GaAl2As3 (Cc), Mg on Al's site, site 4a at 0.5 0.08 0.5
functional: HSE
(0/1-) acceptor level above the valence band: 0.05 eV
(0/1-) acceptor level below the conduction band: 2.03 eV